{"formula": "SrAg2PuF8", "sg": "Pmmm, orthorhombic", "xc": "r2SCAN+U", "largest spin magnetic moment in an atom-centered sphere [μ_B]": 3.56}
{"formula": "Sc3Au2In", "sg": "P4/mmm, tetragonal", "xc": "r2SCAN meta-GGA", "density of states at the Fermi level with spin-orbit coupling [per eV per atom]": 0.68}
{"formula": "Cd3Be4S6Se", "sg": "R3m, rhombohedral", "xc": "GGA-PBEsol", "frequency of the lowest Γ-point optical mode (negative values denote imaginary frequencies) [1/cm]": 31.69, "one-third of the trace of the high-frequency dielectric tensor": 6.010, "static refractive index n(0) averaged over directions": 2.451, "ne − no": 0.120}
{"formula": "ZrTi2Ga5", "sg": "I4/mmm, tetragonal", "xc": "r2SCAN meta-GGA", "D(EF) [per eV per atom]": 0.43}